When monoclinic LiInZrSe3 (space group P21/m, #11) is calculated with PET-OMat-S (machine-learned potential), the lowest Γ-point phonon frequency excluding acoustic modes (imaginary reported as negative) is 31.24 1/cm. We ran PBEsol on orthorhombic ordered PbGe0.5Sn0.5 (space group Pmm2, #25) and found that its lowest Γ-point phonon frequency excluding acoustic modes (imaginary reported as negative) is 10.25 1/cm. When monoclinic Nb5Hf (space group C2/m, #12) (uniaxially strained by -1.5% along [100]) is calculated with r²SCAN, the lowest Γ-point phonon frequency excluding acoustic modes (imaginary reported as negative) is 89.06 1/cm. We ran MACE-MPA-0 (machine-learned potential) on orthorhombic Ba2SnAsBi (space group Cmc21, #36) and found that its lowest Γ-point phonon frequency excluding acoustic modes (imaginary reported as negative) is 34.03 1/cm. We ran HSE06 on hexagonal ScCdGa (space group P-6m2, #187) and found that its lowest Γ-point phonon frequency excluding acoustic modes (imaginary reported as negative) is 58.46 1/cm. When rhombohedral VGaF6 (space group R-3, #148) ((0001) plane strained biaxially by +0.75%) is calculated with HSE12s, the lowest Γ-point phonon frequency excluding acoustic modes (imaginary reported as negative) is 86.10 1/cm. When In3GaAl2As6 (space group P-4m2) is calculated with PBEsol, the lowest Γ-point phonon frequency excluding acoustic modes (imaginary reported as negative) is 42.54 1/cm, the average lattice thermal conductivity at room temperature is 15.63 W/mK, the κ_lat ⊥ c at room temperature is 17.72 W/mK, the κ_L along the c axis at room temperature is 11.46 W/mK and the orientation-averaged phonon thermal conductivity at room temperature for isotopically pure material is 15.67 W/mK. When Heusler MnCo2Sn (shear strain of +1.12% between the [110] and [001] directions) is calculated with HSE06 (remark: doubtful), the lowest Γ-point phonon frequency excluding acoustic modes (imaginary reported as negative) is 149.3 1/cm. We ran HSEsol on tetragonal V2In (space group I4/mmm, #139) and found that its lowest Γ-point phonon frequency excluding acoustic modes (imaginary reported as negative) is 170.2 1/cm. When tetragonal SrZn2GaSi (space group I4mm, #107) (uniaxially strained by +2.4% along [100]) is calculated with MACE-MPA-0 (machine-learned potential), the lowest Γ-point phonon frequency excluding acoustic modes (imaginary reported as negative) is 52.18 1/cm. When orthorhombic ordered BaSe0.25S0.5Te0.25 (space group Pmmm, #47) is calculated with PBEsol, the lowest Γ-point phonon frequency excluding acoustic modes (imaginary reported as negative) is 41.14 1/cm. When hexagonal PtSn ((0001) plane strained biaxially by -1.5%) is calculated with SG4, the lowest Γ-point phonon frequency excluding acoustic modes (imaginary reported as negative) is 87.70 1/cm. We ran PBEsol on LuAu4 (space group I4/mmm) and found that its lowest Γ-point phonon frequency excluding acoustic modes (imaginary reported as negative) is -39.94 1/cm. When NbAu5 (space group Cmmm) (-2.4% uniaxial strain along [001], other dimensions held) is calculated with PBEsol, the lowest Γ-point phonon frequency excluding acoustic modes (imaginary reported as negative) is 62.16 1/cm. We ran PBEsol on rhombohedral ordered Ga0.25Al0.75Sb0.25As0.75 (space group R3m, #160) (-3.6% [1-100] uniaxial strain, lateral dimensions fixed) and found that its lowest Γ-point phonon frequency excluding acoustic modes (imaginary reported as negative) is 39.85 1/cm. When rhombohedral Lu2AsBi (space group R-3m, #166) (+2.4% equibiaxial strain in (0001), other strain components zero) is calculated with PBEsol, the lowest Γ-point phonon frequency excluding acoustic modes (imaginary reported as negative) is 79.05 1/cm. We ran PBEsol on cubic TiAl (space group Fd-3m, #227) and found that its lowest Γ-point phonon frequency excluding acoustic modes (imaginary reported as negative) is 193.9 1/cm. When orthorhombic MgSiAs2 (space group Pna21, #33) is calculated with HSE06, the lowest Γ-point phonon frequency excluding acoustic modes (imaginary reported as negative) is 65.35 1/cm. We ran PET-OMat-S (machine-learned potential) on Cr2Ir (space group Cmcm) and found that its lowest Γ-point phonon frequency excluding acoustic modes (imaginary reported as negative) is 100.8 1/cm. We ran rVV10 on trigonal S (space group P3221, #154) (remark: doubtful: it relaxed to a cell whose proportions differ from the given one's by over 8%) and found that its lowest Γ-point phonon frequency excluding acoustic modes (imaginary reported as negative) is 17.35 1/cm. We ran optB86b-vdW on SrMg2H6 (space group P4/mmm) (at 16 GPa) and found that its lowest Γ-point phonon frequency excluding acoustic modes (imaginary reported as negative) is -375.5 1/cm. We ran SevenNet-0 (machine-learned potential) on rhombohedral Zn7STe6 (space group R-3m, #166) and found that its lowest Γ-point phonon frequency excluding acoustic modes (imaginary reported as negative) is -146.0 1/cm. We ran PBEsol on orthorhombic ScGeNO2 (space group Imma, #74) and found that its lowest Γ-point phonon frequency excluding acoustic modes (imaginary reported as negative) is -228.6 1/cm. When A15 Zr3Au (space group Pm-3n) is calculated with PET-OMat-S (machine-learned potential), the lowest Γ-point phonon frequency excluding acoustic modes (imaginary reported as negative) is 83.18 1/cm. When hexagonal Mo4SnPN2 (space group P-6m2, #187) is calculated with HSE06, the lowest Γ-point phonon frequency excluding acoustic modes (imaginary reported as negative) is 76.51 1/cm. When Pt6AuMn (space group Fm-3m) is calculated with HSE06 (remark: not the ground state), the lowest Γ-point phonon frequency excluding acoustic modes (imaginary reported as negative) is 85.64 1/cm. We ran PBEsol on tetragonal Lu2PdAg (space group P4/mmm, #123) (constrained to the Y2PdAg lattice) and found that its lowest Γ-point phonon frequency excluding acoustic modes (imaginary reported as negative) is 61.26 1/cm. When rhombohedral Ca2AuP (space group R3m, #160) is calculated with PBEsol, the lowest Γ-point phonon frequency excluding acoustic modes (imaginary reported as negative) is 76.96 1/cm. We ran HSE06 on tetragonal Sr2AuO4 (space group I4/mmm, #139) and found that its lowest Γ-point phonon frequency excluding acoustic modes (imaginary reported as negative) is 73.76 1/cm. When rhombohedral BeZnSe2 (space group R-3m, #166) is calculated with SevenNet-l3i5 (machine-learned potential), the lowest Γ-point phonon frequency excluding acoustic modes (imaginary reported as negative) is -161.3 1/cm. When trigonal In3BN3P (space group P3m1, #156) ((11-20) plane strained biaxially by +2%) is calculated with PBEsol, the lowest Γ-point phonon frequency excluding acoustic modes (imaginary reported as negative) is 58.95 1/cm. When trigonal CaScCu2Al2 (space group P-3m1, #164) is calculated with SevenNet-0 (machine-learned potential), the lowest Γ-point phonon frequency excluding acoustic modes (imaginary reported as negative) is 97.99 1/cm.